Simulation summary

Sr2Ir3O9 in I23; r²SCAN; calculated band gap with spin-orbit coupling 0.00 eV
Ti4Mo3Ir in Pmmm; r²SCAN; calculated band gap with spin-orbit coupling 0.00 eV
ZrRhAu2 in I4/mmm; r²SCAN; calculated band gap with spin-orbit coupling 0.00 eV
Ni5Ir in Cm; r²SCAN; calculated band gap with spin-orbit coupling 0.00 eV